Ta4Cu2N [Fd-3m] was studied in r²SCAN, where its magnitude of C_Q(N) equals 0.097 MHz and its position of the highest-frequency peak in the nitrogen NQR spectrum equals 0.073 MHz.
Within r²SCAN, Ho₂SiO₄S [Pbcm, orthorhombic] (T = 600 K) is found to have a κ_L along a of 1.6 W/mK, a lattice contribution to the b-axis thermal conductivity of 2.7 W/mK and a κ_L,c of 1.6 W/mK.
RbLuS₂(0001) [R3̄m] with a BaSe(100) [Fm3̄m] overlayer was studied in r2SCAN+rVV10, where its W_sep equals 0.175 J m-2, its smallest cross-interface atomic separation equals 3.52 Å and its interfacial dipole equals 0.498 eV.
Fm-3m Pd(111) on R-3c InF3(0001) was studied in r2SCAN+rVV10, where its smallest cross-interface atomic separation equals 2.16 Å and its interfacial dipole equals -1.20 eV.
Within PBEsol+D3, C₄H₄Cl₂ [P1̄, triclinic] (at p = 1.5 GPa) is found to have a m_e* of 1.12 m0.
CePt₄B [P6/mmm, hexagonal] was studied in r²SCAN, where its EFG V_zz (B) equals -0.38 ×10²¹ V/m², its electric field gradient asymmetry η at the boron nucleus equals 0.01, its magnitude of C_Q(B) equals 0.369 MHz and its position of the highest-frequency peak in the boron NQR spectrum equals 0.185 MHz.
Within r²SCAN, HfTi₃C₂As₂ [P3m1, trigonal] is found to have an EFG V_zz (Hf) of 1.55 ×10²¹ V/m², an electric field gradient asymmetry η at the hafnium nucleus of 0.00, a magnitude of C_Q(Hf) of 126 MHz and a position of the highest-frequency peak in the hafnium NQR spectrum of 27.0 MHz.
Within r²SCAN, SrBiO₂(NO₃) [Cm, monoclinic] is found to have an optical dielectric constant of 3.43, a vibrational part of the static dielectric constant of 6.37, an index of refraction (n) of 1.85, a double refraction of 0.135, a normal-incidence reflectivity from ε_∞ of 0.089 and an α_el of 12.8 Å³ per formula unit.
Sn₃WO₆ [P6₃, hexagonal] was studied in r2SCAN+rVV10, where its enthalpy of formation equals -1.74 eV per atom.
Cs2K3TlF6 [C2/m] was studied in r²SCAN, where its Cs 5p electron count per atom (filled states) equals 5.9, its DOS-weighted average of E − E_VBM over occupied Cs 5p states equals -6.19 eV, its K 3p electron count per atom (filled states) equals 6.0, its DOS-weighted average of E − E_VBM over occupied K 3p states equals -10.92 eV, its Tl 6s electron count per atom (filled states) equals 1.8 and its DOS-weighted average of E − E_VBM over occupied Tl 6s states equals -2.58 eV.
Within r²SCAN, cubic dititanium carbide is found to have an elastic constant C11 of 202 GPa, an elastic constant C12 of 121 GPa and an elastic constant C44 of 125 GPa.
Within HSE06, the LaMo₂SbO₉ (101̄) surface [C2/c, monoclinic] (Sb-terminated, with a half-occupied layer of O, O, O, Mo, a half-occupied layer of O and MoO beneath, from the bulk band edges) is found to have an E_vac − E_CBM of 3.11 eV.